Calculated properties

Cu5MgO8 (I-4m2, #119) was studied in r²SCAN+U, where its spin-spiral energy gain over the lowest collinear state equals 0.0 meV per magnetic atom, its fractional lowering of the spin-twist energy by competing exchange equals 20 %, its angular deviation δθ from collinearity for the nearest twisted spin pair in the magnetic spiral equals 0.00 degrees and its spin-spiral rotation angle per unit length equals 0 ° per nm.